Calculated properties

* RbCl(100)/InBr(010) interface, fit 2: r2SCAN+rVV10 with HSE06 band edges band offset VBM(RbCl) − VBM(InBr) -2.69 eV, band offset CBM(RbCl) − CBM(InBr) 2.30 eV
* YN(100)/K2PtCl4(201) interface, fit 2: r2SCAN+rVV10 with HSE06 band edges band offset VBM(YN) − VBM(K2PtCl4) 1.88 eV, band offset CBM(YN) − CBM(K2PtCl4) -0.124 eV
* C2/m ZnV2O6(001) on Fd-3m Si(111), fit 3: r2SCAN+rVV10 with HSE06 band edges band offset VBM(ZnV2O6) − VBM(Si) -2.25 eV, band offset CBM(ZnV2O6) − CBM(Si) 0.222 eV
* Cmc21 BaZnF4(010) on P63/mmc AgAlO2(10-10): r2SCAN+rVV10 with HSE06 band edges band offset VBM(BaZnF4) − VBM(AgAlO2) -3.88 eV, band offset CBM(BaZnF4) − CBM(AgAlO2) 0.41 eV
* Ge(110)/CuInS2(110) interface: r2SCAN+rVV10 (remark: not checked against measurements) band offset VBM(Ge) − VBM(CuInS2) 0.63 eV, band offset CBM(Ge) − CBM(CuInS2) 0.65 eV
* PbF2(111)/BaSnF6(11-20) interface: r2SCAN+rVV10 with HSE06 band edges band offset VBM(PbF2) − VBM(BaSnF6) 3.34 eV, band offset CBM(PbF2) − CBM(BaSnF6) 1.01 eV
* Ag2BaS2(10-11)/AlAs(110) interface: r2SCAN+rVV10 with HSE06 band edges band offset VBM(Ag2BaS2) − VBM(AlAs) -0.25 eV, band offset CBM(Ag2BaS2) − CBM(AlAs) -0.25 eV
* CuAlS2(110)/Si(100) interface, fit 3: r2SCAN+rVV10 with HSE06 band edges band offset VBM(CuAlS2) − VBM(Si) -1.15 eV, band offset CBM(CuAlS2) − CBM(Si) 0.873 eV
* CdF2(110)/CuGaS2(101) interface, fit 2: r2SCAN+rVV10 with HSE06 band edges band offset VBM(CdF2) − VBM(CuGaS2) -3.98 eV, band offset CBM(CdF2) − CBM(CuGaS2) -0.938 eV
* BAs(110)/ScTaO4(010) interface: r2SCAN+rVV10 with HSE06 band edges band offset VBM(BAs) − VBM(ScTaO4) 4.43 eV, band offset CBM(BAs) − CBM(ScTaO4) 0.391 eV
* SiO2(110) [I-42d]/GeSb2Te4(0001) interface: r2SCAN+rVV10 with HSE06 band edges band offset VBM(SiO2) − VBM(GeSb2Te4) -4.15 eV
* YPtSb(100)/BaSnO3(100) interface: r2SCAN+rVV10 with HSE06 band edges band offset VBM(YPtSb) − VBM(BaSnO3) 3.34 eV, band offset CBM(YPtSb) − CBM(BaSnO3) 1.40 eV
* SrF2(110)/Ba3As2O8(01-12) interface: r2SCAN+rVV10 with HSE06 band edges band offset VBM(SrF2) − VBM(Ba3As2O8) -2.27 eV, band offset CBM(SrF2) − CBM(Ba3As2O8) 0.535 eV
* KAs(010)/HfSiO4(100) interface: r2SCAN+rVV10 with HSE06 band edges band offset VBM(KAs) − VBM(HfSiO4) 5.03 eV, band offset CBM(KAs) − CBM(HfSiO4) -0.915 eV
* CaSe(100)/InGaAs2(100) [zincblende (110)] interface, fit 2: r2SCAN+rVV10 with HSE06 band edges band offset VBM(CaSe) − VBM(InGaAs2) -0.848 eV, band offset CBM(CaSe) − CBM(InGaAs2) 1.44 eV
* ZnO(11-20)/BaCu2O2(100) interface: r2SCAN+rVV10 with HSE06 band edges band offset VBM(ZnO) − VBM(BaCu2O2) -0.937 eV, band offset CBM(ZnO) − CBM(BaCu2O2) -1.00 eV